{"formula": "Na₂BaGdF₈", "sg": "I4̄m2, no. 119", "xc": "r²SCAN", "ΔHf [eV per atom]": -3.43}